Computed values

Nb<sub>4</sub>SiC<sub>2</sub>As (P-6m2)
functional: r²SCAN
permittivity at 633 nm (ε1): -1.7
permittivity at 633 nm (ε2): 21

Ba<sub>2</sub>NiCuP<sub>2</sub> (P-6m2)
functional: r²SCAN
permittivity at 633 nm (ε1): 4.9
permittivity at 633 nm (ε2): 8.0